First-principles data

## rock-salt ZrC
DFT-r2SCAN results
conventional cell volume (Z = 4): 104.6 Å³